Simulation summary

| Formula | Symmetry | Theory | Result |
|---|---|---|---|
| CaZn2As2 | P-3m1 | HSE06 | unit cell volume 105.7 Å³; number of atoms in the cell 5 |
| Ba2OI2 | P42/m | r2SCAN | volume of the conventional unit cell 371.0 Å³; number of atoms in the cell 10; volume per atom 37.10 Å³ |
| Ga2PBi | I-42d | HSE06 | volume of the unit cell (Z = 4) 406.4 Å³ |
| spinel Li2MoO4 | - | PBEsol | unit-cell volume 591.7 Å³; number of formula units Z 8 |
| SrYScHf2N5 | P63mc | r2SCAN | unit cell volume 261.8 Å³; number of formula units Z 2 |
| RbTlPdCl4 | Pmmm | r2SCAN+rVV10 | unit cell volume (7 atoms) 213.6 Å³ |
| Mg2TaN3 | C2/m | r2SCAN+D3(BJ)-ATM | cell volume (Z = 4) 247.5 Å³; volume per atom 10.31 Å³ |
| Cs2MnF6 | Fm-3m | PBEsol | unit cell volume (36 atoms) 700.6 Å³ |